Simulation summary

According to DFT-r2SCAN, the (110) facet of AlGa₂InO₆ (C2/c, No. 15) (remark: about 0.4 eV more on a face of like energy) has a surface semi-local DFT electron affinity (EA) of 4.40 eV and a VBM depth below vacuum (semi-local functional) of 7.12 eV.
According to r2SCAN+rVV10, the (210) facet of GaBH₄ (F-43m, No. 216) (remark: the crystal distorts in a learned potential) has a surface semi-local DFT electron affinity (EA) of 2.66 eV and a VBM depth below vacuum (semi-local functional) of 6.40 eV.
According to r2SCAN+rVV10, the (100) facet of Mg₃Na₂F₈ (C2/m, No. 12) has a surface semi-local DFT electron affinity (EA) of -0.42 eV and a VBM depth below vacuum (semi-local functional) of 7.22 eV.
At the r2SCAN+rVV10 level, the (11-1) facet of alpha-V₂Zn₂O₇ (remark: about 0.5 eV more on a face of like energy) shows a surface semi-local DFT electron affinity (EA) of 4.67 eV and a VBM depth below vacuum (semi-local functional) of 7.38 eV.
According to r2SCAN+rVV10, the (010) facet of CdLaCsTe₃ (Cmcm, No. 63) has a surface semi-local DFT electron affinity (EA) of 1.35 eV and a VBM depth below vacuum (semi-local functional) of 3.29 eV.
According to r2SCAN+rVV10, the (100) facet of Sn₉PbO₂₀ (Cmmm, No. 65) has a surface semi-local DFT electron affinity (EA) of 6.74 eV and a VBM depth below vacuum (semi-local functional) of 8.08 eV.